{"formula": "dimorphite (As4S3)", "xc": "r2SCAN+rVV10", "formation enthalpy [eV per atom]": -0.1}
{"formula": "TaV3S4Se4", "sg": "P3m1", "xc": "r2SCAN+D3(BJ)", "remark": "doubtful", "frequency of the lowest Γ-point optical mode (negative values denote imaginary frequencies) [1/cm]": 16.77}
{"formula": "Ga2Al4P3As3", "sg": "P-4m2", "xc": "LDA", "volume [Å³/atom]": 21}
{"formula": "La3AuIn3Ge2", "sg": "P-62m", "xc": "r²SCAN", "number of electrons in occupied 5s states per In atom": 1.2, "In 5s-band center vs. EF (occupied states) [eV]": -5.77, "number of electrons in occupied 5p states per In atom": 2.0, "In 5p-band center vs. EF (occupied states) [eV]": -3.06, "number of electrons in occupied 4s states per Ge atom": 1.4, "Ge 4s-band center vs. EF (occupied states) [eV]": -8.46}
{"formula": "Ti2CrSi6", "sg": "C222", "xc": "r²SCAN", "Re(ε) at 633 nm": 17, "dielectric loss factor ε″ at 633 nm wavelength": 21}
{"formula": "ScZrPtGa", "sg": "Amm2", "xc": "r²SCAN", "ħω_p [eV]": 3.38, "Fermi velocity vF (rms) [×10⁵ m/s]": 3.45, "ρ0λ product [×10⁻¹⁶ Ω m²]": 16.1, "minimum plasma frequency [eV]": 2.46, "maximum plasma frequency [eV]": 4.68, "ρ0λ along the best axis [×10⁻¹⁶ Ω m²]": 9.38}
{"formula": "LiAuS", "sg": "Fddd", "xc": "r²SCAN", "conduction-band effective mass [m₀]": 0.24}
{"formula": "orthorhombic BeSiN2", "sg": "Pna21", "xc": "DD-r2SCANH", "theoretical minimum direct energy gap [eV]": 7.615}
{"formula": "CuGa(SO4)2", "sg": "C2/m", "case": "electrons", "xc": "HSE06 + spin-orbit coupling", "peak thermoelectric power factor per relaxation time at room temperature [×10¹⁰ W/(m K² s)]": 3.2, "peak thermoelectric power factor per relaxation time at 600 K [×10¹⁰ W/(m K² s)]": 8.9, "peak thermoelectric power factor per relaxation time at 900 K [×10¹⁰ W/(m K² s)]": 18}
{"formula": "Mg9AgIn2", "sg": "P4/mmm", "xc": "r²SCAN", "shortest Mg–Ag bond length [angstrom]": 3.04, "Mg–Mg nearest-neighbor distance [angstrom]": 3.04, "shortest Mg–In bond length [angstrom]": 3.12}
{"formula": "KHgCoCl5", "sg": "C2/c", "xc": "r2SCAN+U+rVV10", "main component Vzz of the EFG tensor at K [×10²¹ V/m²]": 1.51, "ηQ(K)": 0.24, "unsigned quadrupole coupling constant (QCC) of K [MHz]": 2.20, "highest pure quadrupole resonance frequency of potassium [MHz]": 1.11, "main component Vzz of the EFG tensor at Co [×10²¹ V/m²]": -1.80, "ηQ(Co)": 0.83}
{"formula": "Zn4SnSiO8", "sg": "P3m1", "xc": "rigid-ion Morse (force field)", "remark": "without LO-TO splitting", "maximum zone-center phonon frequency (no LO-TO splitting) [1/cm]": 901}
{"formula": "BaNiN3", "sg": "C2/m", "case": "holes", "xc": "HSE06 + spin-orbit coupling", "peak thermoelectric power factor per relaxation time at room temperature [×10¹⁰ W/(m K² s)]": 15, "peak thermoelectric power factor per relaxation time at 600 K [×10¹⁰ W/(m K² s)]": 22, "peak thermoelectric power factor per relaxation time at 900 K [×10¹⁰ W/(m K² s)]": 25}
{"formula": "Ag2FeF8", "sg": "P-3m1", "xc": "r2SCAN+U", "magnetic moment per atom [μB per atom]": 0.0}
{"formula": "Ba2MgN6Ge6O6", "sg": "R-3", "xc": "HSE06+BSE", "binding energy of the first direct exciton [eV]": 0.608, "lowest bright exciton energy [eV]": 3.380, "n at 589 nm including e–h interaction": 2.041}
{"formula": "EuIr2Ga8", "sg": "Pbam", "xc": "r²SCAN", "formation enthalpy [eV per atom]": -0.5}
{"formula": "Nb2MoO8", "sg": "P1", "case": "(001) plane strained biaxially by +1.6%", "xc": "r²SCAN", "E_strain [meV per atom]": 4.274, "average of the two in-plane principal stresses (tension taken as positive) [GPa]": 2.895}
{"formula": "Ca2PdAs", "sg": "P2_1/m", "xc": "r²SCAN", "shortest Pd–As bond length [angstrom]": 2.63, "shortest Ca–Pd bond length [angstrom]": 2.97}
{"formula": "ZrRhBi", "sg": "F-43m", "xc": "r²SCAN", "square root of the per-axis mean-square displacement (MSD) of Zr at 0 K [angstrom]": 0.035, "square root of the per-axis mean-square displacement (MSD) of Rh at 0 K [angstrom]": 0.034, "square root of the per-axis mean-square displacement (MSD) of Bi at 0 K [angstrom]": 0.029}
{"formula": "Ba4Nb0.75Ta1.25O9", "sg": "P63/m", "case": "random alloy", "xc": "r²SCAN", "average Nb–O bond length [angstrom]": 2.03, "average Ta–O bond length [angstrom]": 2.02}
{"formula": "AlBP2", "sg": "P-4m2", "case": "at 4 GPa", "xc": "PBEsol on HSE06 bands + spin-orbit coupling", "remark": "doubtful", "hole mobility along the c axis at room temperature [cm²/(V s)]": 490.9}
{"formula": "HfPoS", "sg": "P3m1", "xc": "r2SCAN+rVV10", "average net Bader charge per Hf atom [e]": 1.92, "average net Bader charge per Po atom [e]": -0.71, "average net Bader charge per S atom [e]": -1.21}
{"formula": "Fe2CrAl", "sg": "P4mm", "xc": "r²SCAN", "reflectivity for light of wavelength 450 nm [%]": 54, "reflectivity for light of wavelength 550 nm [%]": 57, "reflectivity for light of wavelength 633 nm [%]": 58, "reflectivity for light of wavelength 650 nm [%]": 57}
{"formula": "P63/mmc Zr2InN(0001) on Pnma SrSnO3(010), fit 2", "xc": "r2SCAN+rVV10 with HSE06 band edges", "remark": "this method failed a lab check: a barrier's change between two metals on one substrate", "barrier height ΦBn [eV]": -0.144, "barrier height ΦBp [eV]": 3.72}
{"formula": "Sr2AcUO6", "sg": "P2_1/c", "xc": "HSE06", "theoretical electronic band gap [eV]": 4.0}
{"formula": "Li2BaCaSb2", "sg": "P-3m1", "xc": "HSE06", "volume [Å³/atom]": 28}
{"formula": "K3La2NdTe6", "sg": "C2/m", "xc": "r2SCAN+rVV10", "formation enthalpy [eV per atom]": -1.7}
{"formula": "Ba3Fe2RhO9", "sg": "P6_3mc", "xc": "r2SCAN+U", "mean phonon frequency [1/cm]": 292, "Debye temperature from the mean lattice vibrational frequency [K]": 561, "largest frequency gap in the phonon band structure [1/cm]": 56, "zero-point vibrational energy (ZPVE) [meV per atom]": 54.4, "specific heat cv at 298 K [J/(g K)]": 0.401}
{"formula": "CsAuSe3", "sg": "C2/c", "xc": "r2SCAN+rVV10", "RMS atomic displacement (Se, a axis, 298 K) [angstrom]": 0.153, "u_rms(Se) along b at 298 K [angstrom]": 0.179, "root-mean-square displacement of selenium along the c axis at 298 K [angstrom]": 0.160}
{"formula": "SrSc4Pd5", "sg": "P4/mmm", "xc": "r²SCAN", "absorption cross section per unit volume of a small sphere in water from 400 to 700 nm [μm²/μm³]": 32, "absorption cross section per unit volume of a small sphere in water from 700 to 1350 nm [μm²/μm³]": 5.3}
{"formula": "NaLiIn2I4", "sg": "P2/m", "xc": "r2SCAN+rVV10 shifted to the HSE06 gap", "theoretical absorption onset relative to the band gap [eV]": 0.88, "lowest photon energy with direct absorption coefficient α_dir ≥ 10 μm⁻¹ [eV]": 3.51, "α_dir(589 nm) [per μm]": 0.00, "photovoltaic efficiency limit of a 0.5 μm film from direct optical transitions [%]": 3.5}
{"formula": "Sc3Pd2Al3", "sg": "P-62m", "xc": "r²SCAN", "imaginary part of the interband dielectric function at 3 eV": 12, "imaginary part of the interband dielectric function at 5 eV": 8.0}